[r2SCAN with spin–orbit coupling] CaPbVCl6 in P-31c: orbital moments (spins along c, V) = -0.034 μB, orbital moments (spins along [1 −1 0], V) = -0.033 μB
[r2SCAN with spin–orbit coupling] Ni12Pt3Cu in P4/mmm: orbital moments (spins along c, Cu) = 0.005 μB, orbital moments (spins along a, Cu) = 0.005 μB
[r2SCAN with spin–orbit coupling] MoFeB2 in Amm2: orbital moments (spins along b, Fe) = 0.047 μB, orbital moments (spins along a, Fe) = 0.038 μB
[r2SCAN with spin–orbit coupling] CaFeCoGe2 in I-4m2: orbital moments (spins along c, Co) = 0.071 μB, orbital moments (spins along a, Co) = 0.062 μB
[r2SCAN with spin–orbit coupling] MnRhIr2 in P4/mmm: orbital moments (spins along b, Mn) = 0.058 μB, orbital moments (spins along b, Ir) = -0.048 μB, orbital moments (spins along c, Ir) = -0.016 μB
[r2SCAN with spin–orbit coupling] LaFeO4 in I41/amd: orbital moments (spins along c, O) = 0.000 μB, orbital moments (spins along a, O) = 0.004 μB
[r2SCAN with spin–orbit coupling] VCoPt2 in P4/mmm: orbital moments (spins along c, Co) = 0.085 μB, orbital moments (spins along c, Pt) = 0.040 μB
[r2SCAN with spin–orbit coupling] V5W4Pd in P4/mmm: orbital moments (spins along c, Pd) = 0.009 μB, orbital moments (spins along a, Pd) = 0.006 μB
[r2SCAN with spin–orbit coupling] Ca2CrN2 in C2/m: orbital moments (spins along b, Cr) = -0.018 μB
[r2SCAN with spin–orbit coupling] NbNi9Cu2 in P4/mmm: orbital moments (spins along c, Cu) = 0.004 μB, orbital moments (spins along a, Cu) = 0.004 μB
[r2SCAN with spin–orbit coupling] V3Mo2Cr2 in C2/m: orbital moments (spins along [−0.04 0 1], Mo) = -0.002 μB
[r2SCAN with spin–orbit coupling] CrOF in Cmcm: orbital moments (spins along a, Cr) = -0.025 μB, orbital moments (spins along b, Cr) = -0.026 μB
[r2SCAN with spin–orbit coupling] V2RhPd in P4/mmm: orbital moments (spins along c, V) = -0.010 μB, orbital moments (spins along a, V) = -0.008 μB
[r2SCAN with spin–orbit coupling] CrMnRhGe in F-43m: orbital moments (spins along a, Cr) = -0.006 μB, orbital moments (spins along a, Mn) = 0.012 μB, orbital moments (spins along a, Rh) = 0.018 μB
[r2SCAN with spin–orbit coupling] MnRuSi in Pnma: orbital moments (spins along b, Ru) = 0.003 μB
[r2SCAN with spin–orbit coupling] WFe2 Laves phase: orbital moments (spins along a, W) = -0.050 μB
[r2SCAN with spin–orbit coupling] Ge2VSe4 in R-3m: orbital moments (spins along b, V) = -0.032 μB
[r2SCAN with spin–orbit coupling] LaFeGe in P4/nmm: orbital moments (spins along [1 −1 0], Fe) = 0.063 μB
[r2SCAN with spin–orbit coupling] Hf3CoRu2 in P4/mmm: orbital moments (spins along c, Co) = 0.068 μB, orbital moments (spins along c, Ru) = -0.001 μB, orbital moments (spins along a, Co) = 0.064 μB, orbital moments (spins along a, Ru) = 0.005 μB